## (100) Na14Li surface (P4_2/mnm)
r²SCAN results
work function: 2.74 eV

## (110) AuAgSb surface (F-43m), 13.6 Å slab
optB86b-vdW results
work function: 4.82 eV

## L12 TiCo3 (Pm-3m), (111) surface, ending in TiCo3 over TiCo3
r²SCAN results
work function: 4.93 eV

## (0001) SrCu2Si surface (R-3m), outermost layer Cu, subsurface Si
r²SCAN results
work function: 4.82 eV

## (10-1) Sc3Bi2Te surface (C2/m), outermost layer Sc3Bi2Te, subsurface Sc3Bi2Te
r2SCAN+rVV10 results
work function: 3.71 eV

## (11-20) h-ScRuSi surface, outermost layer Ru, subsurface 2 Sc
r²SCAN results
work function: 3.69 eV

## (111) ε-FeSi surface (P2_13), outermost layer a half layer of Fe, subsurface 3 Si
r²SCAN results
work function: 4.52 eV

## (116) La2NiGa10 surface (I4/mmm), outermost layer Ga, subsurface 3 Ga
r²SCAN results
work function: 4.13 eV

## Nb6VPt (I4/mmm), (100) surface, 6.8 Å film
GGA-PBEsol results
work function: 4.50 eV

## (10-10) D019 WIr3 surface, 9.5 Å slab
DFT-LDA results
work function: 5.11 eV

## LaPtSi2 (Cmcm), (010) surface, ending in half a plane of La over Pt
r²SCAN results
work function: 1.85 eV

## MgMnPd6 (I4mm), (100) surface, 5.8 Å film
HSE results
work function: 4.58 eV